Calculated properties

Hf2PdSi2 in C2/m by r2SCAN -> unit-cell volume (20 atoms) 331.2 Å³, volume per atom 16.56 Å³
orthorhombic perovskite SrZrO$_3$ in Pnma, #62 by PBEsol -> unit-cell volume (20 atoms) 274.3 Å³
Ti$_6$Al$_2$C in P$\bar{6}$2m, #189 by GAM -> unit-cell volume 134.6 Å³, number of atoms in the cell 9
Sc$_3$PdSi$_3$ in C2/m, #12 by r2SCAN -> unit-cell volume (28 atoms) 490.8 Å³
Ti$_6$CuGa in P4/mmm, #123 by r2SCAN -> unit-cell volume 256.6 Å³, number of atoms in the cell 16
RbClO$_3$ in R3m, #160 by HSE06 -> unit-cell volume (hexagonal axes) 285.6 Å³, number of atoms in the cell 15
PtCu$_2$Al in R$\bar{3}$m, #166 by EAM (force field) -> unit-cell volume (hexagonal axes) 310.8 Å³, number of atoms in the cell 24, volume per atom 12.95 Å³
Ba$_2$HfTiS$_6$ in P2$_1$/c, #14 by r²SCAN+rVV10 -> unit-cell volume 464.8 Å³, number of formula units Z 2